Calculated properties

CoAl2Cr3S8 (R3m)
functional: r2SCAN meta-GGA
magnon energy bandwidth: 90 meV
maximum spin wave speed c_max: 9.2 km/s